First-principles data

Na3Au2Sn (space group Fmm2) by r2SCAN meta-GGA → magnetic moment per atom 0.00 Bohr magnetons per atom